{"formula": "TlMnCrCl₆", "sg": "P312", "xc": "r2SCAN+U+rVV10", "V/N [Å³ per atom]": 27.0}
{"formula": "HfNiRhZn", "sg": "F-43m", "xc": "r²SCAN", "real permittivity ε′ at 633 nm": 2.0, "imaginary part of the dielectric function at 633 nm": 9.1}
{"formula": "CeEu₂B₂N₄", "sg": "Immm", "xc": "r²SCAN", "magnetic moment [μB per atom]": 1.50}
{"formula": "Ca₂MgO₃", "sg": "P3̄m1", "case": "Co substitutional on Mg", "xc": "HSE", "(2+/+) thermodynamic transition level above the valence band edge [eV]": 0.04, "(2+/+) thermodynamic transition level below the conduction band edge [eV]": 5.69, "(+/0) thermodynamic transition level above the valence band edge [eV]": 1.21, "(+/0) thermodynamic transition level below the conduction band edge [eV]": 4.52, "(0/-) thermodynamic transition level above the valence band edge [eV]": 4.25, "(0/-) thermodynamic transition level below the conduction band edge [eV]": 1.48}
{"formula": "palladium(111) deposited on barium tungstate (001)", "xc": "r2SCAN+rVV10", "interface spacing [Å]": 2.27}
{"formula": "Ba₂Pd₆GaAl", "sg": "R3̄m", "xc": "r²SCAN", "real permittivity ε′ at 633 nm": -1.7, "imaginary part of the dielectric function at 633 nm": 14}
{"formula": "Pb₅I₂F₈", "sg": "R3m", "xc": "r²SCAN", "powder d_eff [pm/V]": 4.32, "maximum SHG coefficient d for parallel pump and harmonic polarizations [pm/V]": 4.80, "Miller coefficient [pm/V]": 0.108}
{"formula": "LaNiB₃O₇", "sg": "Cmme", "xc": "r2SCAN+U", "hole effective mass along the a axis [m0]": 8.3, "hole mass parallel to the c-axis [m0]": 11}